crystal & space group & functional & total magnetic moment [μB per formula unit] \\
\hline
hexagonal LaScAl & No. 194 & PBE & 0.00 \\